First-principles data

Cu3PSe2S2(010) surface in No. 31, outermost layer Cu2S2, subsurface CuPSe / r2SCAN meta-GGA / calculated band gap at the surface: 0.81 eV
Ba3S4I2 in C2/c, (110) surface, ending in I over S / r²SCAN+rVV10 / calculated band gap at the surface: 1.57 eV